Simulation summary

orthorhombic LaTaN2O [Pmc21] | MACE-MPA-0 (machine-learned potential) | unit-cell volume 135.7 Å³ | number of formula units Z 2